First-principles data

Within r2SCAN, Ba3Mg2Ag2Au4 in P-3m1, trigonal is found to have a resistivity times mean free path along worst axis of 52.6 ×10⁻¹⁶ Ω m².
Within HSE06, the neutral S vacancy (4-fold site) in CdSn2S3 in Imm2, orthorhombic (30-site supercell, all Δμ = 0 relative to the elemental phases) (remark: doubtful: it includes the strain energy of another functional's geometry) is found to have a formation energy of 2.13 eV.